First-principles data

[DFT (r2SCAN)] Mg3In4Sn in C2/m: interband contribution to ε2 at 3 eV = 6.3, interband contribution to ε2 at 5 eV = 1.3